Calculated properties

Crystal; Space group; Case; Method; Remark; Result
lanthanum monotelluride contact to gallium nitride (0001); -; -; r2SCAN meta-GGA; -; specific interface energy γ_i 1.46 J/m2
Sc₃AgC; Pm-3m; -; r2SCAN meta-GGA; -; "V_zz(Sc) -11.0 ×10²¹ V/m²; asymmetry parameter of the electric field gradient at Sc 0.00; Sc NQCC (absolute value) 58.3 MHz; highest nuclear quadrupole resonance frequency of scandium 12.5 MHz; V_zz(Ag) 0.00 ×10²¹ V/m²; V_zz(C) 0.00 ×10²¹ V/m²"
bismuth germanate (Bi₄Ge₃O₁₂); I-43d; positive charge carriers (holes); r2SCAN+SOC; -; "Seebeck coefficient α for a doping density of 1e+18/cm³ at 600 K 742 μV K⁻¹; Seebeck coefficient α for a doping density of 1e+19/cm³ at 600 K 544 μV K⁻¹; Seebeck coefficient α for a doping density of 1e+20/cm³ at 600 K 346 μV K⁻¹; Seebeck coefficient α for a doping density of 1e+21/cm³ at 600 K 153 μV K⁻¹"
a-La₀.₉Ca₀.₁O₁.₂₄N₀.₁₄/gallium nitride; -; -; r2SCAN with hybrid band edges; "a learned potential made the glass; this method failed a lab check: barrier for electrons"; ΔE_c (insulator minus the semiconductor) 0.855 eV
RbCaAlTe₃; Cmcm; -; r2SCAN+rVV10; -; "energy above the convex hull 32 meV atom⁻¹; cohesion energy 3.64 eV per atom; mass density 4.17 g/cm³; formation energy per atom including spin-orbit coupling -1.247 eV per atom"
HgCd₄Te₅; R3m; -; DFT-LDA; -; bulk modulus K 45 GPa
MnPt₇; Fm-3m; -; r2SCAN meta-GGA; -; "maximum local magnetic moment 4.20 μB; magnetisation μ_0M 0.00 T; magnitude of the spin polarization at the Fermi level 0.00 %; magnetic energy difference ΔE = E_other − E_FM (lowest-energy other order) -46 meV per magnetic atom"
FrNbBr6; C2/c; -; r2SCAN+rVV10; -; "V_zz(Fr) -1.12 ×10²¹ V/m²; asymmetry parameter of the electric field gradient at Fr 0.53; V_zz(Nb) -0.55 ×10²¹ V/m²; asymmetry parameter of the electric field gradient at Nb 0.70; Nb NQCC (absolute value) 4.25 MHz; highest nuclear quadrupole resonance frequency of niobium 0.679 MHz"
GaAlTe₂; P6₃mc; -; r2SCAN+rVV10; -; magnetization M 0.00 μ_B/atom
TiW3CN3; P-6m2; -; r2SCAN meta-GGA; -; ΔH_f -0.77 eV per atom
Cs₂NaTlBr₆; Fm-3m; -; r2SCAN+rVV10; -; electron band mass 0.32 mₑ
germanium diiodide (GeI₂); P6₃mc; freestanding sheet, thickness of 4 layers; r2SCAN+rVV10; -; electron band mass 0.23 mₑ
Y2MnRh4Ge3; P-4m2; -; r2SCAN meta-GGA; -; electronic DOS at the Fermi energy 0.47 per eV per atom
Ba₂AuZn; P4/mmm; -; r2SCAN meta-GGA; -; "avg. Bader charge (Ba) 1.14 e; avg. Bader charge (Au) -1.30 e; avg. Bader charge (Zn) -0.99 e"
InSbTe₂; R3m; positive charge carriers (holes); r2SCAN+SOC; The undoped crystal's own electrons and holes change the coefficient by 10 μV/K or more up to 10²⁰ per cm³ at 300 K, up to 10²⁰ at 600 K and up to 10²⁰ at 900 K, and the second set's often at heavier doping and lower temperature too. Those values hang on the overlap, and on giving electrons and holes the same relaxation time. r2SCAN can close a real gap. HSE06 gives these bands no gap; "Seebeck coefficient α for a doping density of 1e+20/cm³ at 900 K 50 μV K⁻¹; Seebeck coefficient α for a doping density of 1e+21/cm³ at 900 K 83 μV K⁻¹"
W₂Fe₃As; P6₃/mmc; -; DFT (PBEsol); -; volume 12.3 Å³ per atom